With r2SCAN, we obtain for DyLiSe2 (R-3m) an effective LO phonon energy ħω_LO of 32 meV. Calculations on TaCoGe (F-43m) with r2SCAN yield an effective LO phonon energy ħω_LO of 43 meV. Calculations on C2H4Cl2Pt (P-1) with r2SCAN+rVV10 and r2SCAN yield an effective LO phonon energy ħω_LO of 29 meV. With r2SCAN, we obtain for Ba3C5F2La2O15 (C2/m) an effective LO phonon energy ħω_LO of 44 meV. Calculations on Li3NbO4 (Pmn21) with r2SCAN yield an effective LO phonon energy ħω_LO of 88 meV. With r2SCAN, we obtain for 2H-LiNbS2 (P63/mmc) an effective LO phonon energy ħω_LO of 44 meV. With r2SCAN+rVV10 and r2SCAN, we obtain for RbS2Y (R-3m) an effective LO phonon energy ħω_LO of 37 meV. With r2SCAN+rVV10 and r2SCAN, we obtain for AgInSe4Sn (I-4) an effective LO phonon energy ħω_LO of 21 meV. With r2SCAN, we obtain for In2O6SnZn (R3) an effective LO phonon energy ħω_LO of 64 meV. Calculations on KHC3O2 (P21/c) with r2SCAN yield an effective LO phonon energy ħω_LO of 34 meV. With r2SCAN+rVV10 and r2SCAN, we obtain for BaAgBiTe3 (P21/m) an effective LO phonon energy ħω_LO of 15 meV. With r2SCAN, we obtain for Zr2Pt2AlBi (I-42d) an effective LO phonon energy ħω_LO of 24 meV.